r2SCAN + SOC run on Tl₂PbIn₂Cl₆ (C2/m, #12) finished: valence-band spin splitting = 0.00 meV, coefficient α of the SOC-induced valence-band spin splitting = 0.00 eV Å, spin splitting of the conduction band = 0.00 meV, conduction band spin splitting parameter α_c = 0.00 eV Å
DFT-r2SCAN run on Ag₅Mn₂Sb (I4mm, #107) finished: calculated density = 8.870 g/cm^3, mean nearest-neighbour (NN) spacing = 2.861 angstrom, lattice parameter a = 4.142 angstrom, cell length c = 16.82 angstrom, mean bond length between the Ag site and its 12 nearest neighbours = 2.960 angstrom